Computed values

KPrS2(10-14) (R-3m) on Ca4P2O(110) (I4/mmm)
functional: r2SCAN+rVV10 with HSE06 band edges
remark: 4f levels left out
valence-band edge of the film above that of the substrate: -1.98 eV
conduction-band edge of the film above that of the substrate: -0.94 eV

monoclinic CaY2ScS4 (P2/m, monoclinic)
functional: r²SCAN
real relative permittivity (n² − k²) at 633 nm: -4.1
imaginary permittivity ε″ at 633 nm: 1.7

tetragonal Nb4VMo5 (P4/mmm, tetragonal)
functional: r²SCAN
K0: 228 GPa

rhombohedral Pb2SeBr2 (R-3m, rhombohedral)
functional: r2SCAN+rVV10
E_hull: 34 meV per atom
cohesive energy Ec: 3.24 eV atom⁻¹
theoretical density: 6.67 g/cm³
ΔEf with SOC: -0.767 eV atom⁻¹

monoclinic La4PdIn (C2/c, monoclinic)
functional: r²SCAN
density of states at the Fermi energy: 0.87 per eV per atom

tetragonal Li4TiS4 (I-42m, tetragonal)
functional: HSE12s
softest optical mode frequency at q = 0 (negative if unstable): 120.5 cm-1

tetragonal Y3Ga2 (P4/mbm, tetragonal)
functional: r²SCAN
elastic stiffness C11: 109 GPa
elastic stiffness C12: 35.0 GPa
elastic stiffness C13: 51.1 GPa
elastic stiffness C33: 93.6 GPa
elastic stiffness C44: 53.3 GPa
elastic stiffness C66: 47.6 GPa

tetragonal Mn2NbAl (P4/mmm, tetragonal)
functional: r²SCAN
number of 3d electrons per manganese atom in filled states: 5.7
band center ε_3d − EF of occupied Mn states: -2.53 eV
number of 4d electrons per niobium atom in filled states: 4.4
band center ε_4d − EF of occupied Nb states: -2.49 eV
number of 3p electrons per aluminum atom in filled states: 2.6
band center ε_3p − EF of occupied Al states: -3.13 eV